Task: estimate the r²SCAN result for the indium gallium sulfide InGaS<sub>3</sub> (space group Cc) (remark: the crystal is unstable).
Answer: exothermicity of the O<sub>2</sub> uptake reaction 4.44 eV per molecule